Calculated properties

Within r²SCAN, RbCuPu2S4 [Cmcm, #63] is found to have a mean Bader charge (Rb) of 0.82 e, a mean Bader charge (Cu) of 0.47 e, a mean Bader charge (Pu) of 1.80 e and a mean Bader charge (S) of -1.22 e.

Within r2SCAN+rVV10, Rb3NiO2 [P42/mnm] is found to have a mean Bader charge (Rb) of 0.78 e, a mean Bader charge (Ni) of 0.29 e and a mean Bader charge (O) of -1.31 e.

Hf2AsN [R3m] was studied in r²SCAN, where its mean Bader charge (Hf) equals 1.72 e, its mean Bader charge (As) equals -1.47 e and its mean Bader charge (N) equals -1.98 e.

Within r²SCAN, Mg3AgAu12 [P4/mmm, #123] is found to have a mean Bader charge (Mg) of 1.65 e, a mean Bader charge (Ag) of 0.27 e and a mean Bader charge (Au) of -0.44 e.

Within r2SCAN+rVV10, BeRe2O8 [P-3m1, #164] is found to have a mean Bader charge (Be) of 1.81 e, a mean Bader charge (Re) of 2.99 e and a mean Bader charge (O) of -0.97 e.

MnPt8 [Immm, #71] was studied in r²SCAN, where its mean Bader charge (Mn) equals 1.07 e and its mean Bader charge (Pt) equals -0.13 e.

NiCoSb2S2 [P21, #4] was studied in r²SCAN, where its mean Bader charge (Ni) equals 0.20 e, its mean Bader charge (Co) equals 0.24 e, its mean Bader charge (Sb) equals 0.60 e and its mean Bader charge (S) equals -0.82 e.

Within r²SCAN, Ti11PdP8 [Pbam] is found to have a mean Bader charge (Ti) of 1.35 e, a mean Bader charge (Pd) of -0.85 e and a mean Bader charge (P) of -1.75 e.